DFT results

Mo2Pd8Cu [C2/m] was studied in r2SCAN, where its calculated bandgap equals 0.00 eV.

a CoSn2 (110)/InGaSb2 (001) [zincblende (100)] junction was studied in r2SCAN+rVV10 (remark: this method failed a lab check: work of separation), where its work of interfacial separation equals 1.30 J/m2.

Within r2SCAN, Rh2InAl [P4/mmm] is found to have an unscreened intraband plasma energy of 5.31 eV, a lowest of the three principal unscreened plasma energies of 4.95 eV, a first (lowest) plasmon energy of 17.80 eV, a total solar absorptance of an opaque surface of 44 %, a visible transmittance T_vis at a film thickness of 10 nm of 31 % and a spectral extent of optical hyperbolicity of 0.00 eV.

Ti4GaC3 MAX phase was studied in r2SCAN, where its highest phonon frequency ω_max equals 722 cm-1, its phonon band centre equals 391 cm-1, its Debye temperature θD from the average phonon frequency equals 750 K, its widest phononic band gap equals 71 cm-1, its zero-point energy equals 72.7 meV/atom and its constant-volume specific heat capacity at 298 K equals 0.492 J g⁻¹ K⁻¹.

Within r2SCAN+rVV10, Ba2SrAl2As4 [C2/m] (temp. 600 K) is found to have a lattice thermal conductivity κL of an individual 100 nm crystallite along the a axis of 0.83 W/m-K, an intragranular κ_lat along the b axis (grain size 100 nm) of 1.6 W/m-K and a lattice thermal conductivity along the c axis within a single 100 nm grain of 0.70 W/m-K.

Within r2SCAN+D3(BJ)-ATM, Hf substituting for Nb (next to 8 Nb) in Nb3Ru [Fm-3m] (1 in 24) (remark: doubtful: the k-mesh, or the interpolation on it, may be too coarse) is found to have a mean density of states in a window of roughly ±0.4 eV centred on EF of 0.606 states/eV per atom.

Within rSCAN, CaIr2SiP [I4mm] is found to have a mean density of states in a window of roughly ±0.2 eV centred on EF of 0.286 states/eV per atom.

Within PBEsol, La6As3P [Cm] ([100] axis strained uniaxially by +1.5%) is found to have a softest optical mode frequency at q = 0 (negative if unstable) of 61.30 cm-1.